Task: estimate the PET-MAD-S 1.6 (machine-learned potential) result for Ag<sub>8</sub>Cd (space group I4/mmm, no. 139).
Answer: polycrystalline shear modulus in the Voigt-Reuss-Hill approximation 28.51 GPa, E<sub>VRH</sub> 76.69 GPa, c<sub>11</sub> 130.3 GPa, c<sub>12</sub> 45.76 GPa, c<sub>13</sub> 71.72 GPa and c<sub>33</sub> 103.8 GPa

Task: estimate the SevenNet-0 (machine-learned potential) result for Rb<sub>2</sub>NaIrO<sub>6</sub> (space group Fm-3m, no. 225).
Answer: polycrystalline shear modulus in the Voigt-Reuss-Hill approximation 17.31 GPa, E<sub>VRH</sub> 45.14 GPa, c<sub>11</sub> 61.37 GPa, c<sub>12</sub> 26.89 GPa, c<sub>44</sub> 17.36 GPa and polycrystalline Poisson's ratio ν (Hill average) 0.304

Q: What does MACE-MPA-0 (machine-learned potential) give for Li<sub>2</sub>Nb<sub>2</sub>Se<sub>3</sub>S (space group P3m1, no. 156)?
A: The polycrystalline shear modulus in the Voigt-Reuss-Hill approximation is 46.17 GPa, the E<sub>VRH</sub> is 113.1 GPa, the c<sub>11</sub> is 166.1 GPa, the c<sub>12</sub> is 51.36 GPa, the c<sub>13</sub> is 29.33 GPa and the c<sub>33</sub> is 95.18 GPa.

Task: estimate the PET-OMat-S (machine-learned potential) result for MnPd<sub>3</sub> (space group P6<sub>3</sub>/mmc, no. 194).
Answer: polycrystalline shear modulus in the Voigt-Reuss-Hill approximation 51.36 GPa, E<sub>VRH</sub> 138.0 GPa, c<sub>11</sub> 220.4 GPa, c<sub>12</sub> 116.6 GPa, c<sub>13</sub> 101.8 GPa and c<sub>33</sub> 240.8 GPa

Q: What does DFT (r2SCAN) give for CsGaBiH (space group P3m1, no. 156)?
A: The polycrystalline shear modulus in the Voigt-Reuss-Hill approximation is 13.77 GPa, the E<sub>VRH</sub> is 34.53 GPa, the c<sub>11</sub> is 55.01 GPa, the c<sub>12</sub> is 16.79 GPa, the c<sub>13</sub> is 11.93 GPa and the c<sub>33</sub> is 29.94 GPa.

Task: estimate the PET-OMat-S (machine-learned potential) result for Ta<sub>8</sub>Cu (space group I4/mmm, no. 139).
Answer: polycrystalline shear modulus in the Voigt-Reuss-Hill approximation 48.90 GPa, E<sub>VRH</sub> 134.8 GPa, c<sub>11</sub> 234.1 GPa, c<sub>12</sub> 164.8 GPa, c<sub>13</sub> 156.6 GPa and c<sub>33</sub> 239.5 GPa

Q: What does PET-OMat-S (machine-learned potential) give for Cu<sub>3</sub>AgCd<sub>2</sub>Sn<sub>2</sub>Se<sub>8</sub> (space group C2, no. 5)?
A: The polycrystalline shear modulus in the Voigt-Reuss-Hill approximation is 17.58 GPa, the E<sub>VRH</sub> is 47.22 GPa, the maximum phonon frequency at Γ (simulation cell) is 217.8 cm⁻¹, the mixing energy relative to Cu<sub>2</sub>CdSnSe<sub>4</sub> and Ag<sub>2</sub>CdSnSe<sub>4</sub> in the I-42m structure is 3.224 meV atom⁻¹, the polycrystalline Poisson's ratio ν (Hill average) is 0.343 and the polycrystalline longitudinal sound velocity is 3.653 km s⁻¹.

Q: What does PET-MAD-S 1.6 (machine-learned potential) give for Na<sub>2</sub>YBiTeSe<sub>3</sub> (space group Pm, no. 6)?
A: The polycrystalline shear modulus in the Voigt-Reuss-Hill approximation is 22.02 GPa, the E<sub>VRH</sub> is 54.31 GPa, the maximum phonon frequency at Γ (simulation cell) is 191.2 cm⁻¹, the mixing energy relative to Na<sub>2</sub>YBiSe<sub>4</sub> and Na<sub>2</sub>YBiTe<sub>4</sub> in the P2/m structure is 8.069 meV atom⁻¹, the polycrystalline Poisson's ratio ν (Hill average) is 0.233 and the polycrystalline longitudinal sound velocity is 3.467 km s⁻¹.